First-principles data

monoclinic C8H18N2Se4 [C2/m, monoclinic]; r²SCAN+D3(BJ); unit-cell volume (64 atoms): 747.5 Å³; volume per atom: 11.68 Å³
trigonal TiMoC [P3m1, trigonal]; GGA-PBE; conventional cell volume (Z = 1): 37.92 Å³
trigonal Zr3S4Se2 [P-3m1, trigonal]; PBE+D3(BJ); conventional cell volume (9 atoms): 203.6 Å³
rhombohedral PbSiAs2 [R3m, rhombohedral]; GGA-PBEsol; volume of the unit cell (hexagonal axes, Z = 3): 319.2 Å³; volume per atom: 26.60 Å³
ABW-type RbAlSiO4; r²SCAN; unit-cell volume: 429.2 Å³; number of formula units Z: 4
Mn2Cr3AlSe8 [R-3m]; r²SCAN; unit-cell volume (hexagonal axes): 909.7 Å³; number of formula units Z: 3; volume per atom: 21.66 Å³
monoclinic Nb2Ni3Pt [C2, monoclinic]; r²SCAN; volume of the conventional unit cell (Z = 2): 163.9 Å³
monoclinic TaNb7C4N4 [C2, monoclinic]; MACE-MPA-0 (machine-learned potential); cell volume: 361.7 Å³; number of formula units Z: 2